Computed values

perovskite KCoF₃ (space group Pm3̄m) by r2SCAN+U, harmonic → average phonon frequency (r2SCAN+U) 221 cm^-1, highest lattice vibrational frequency from r2SCAN with a Hubbard U correction 539 cm^-1, zero-point vibrational energy (ZPVE) calculated with r2SCAN+U 41.2 meV per atom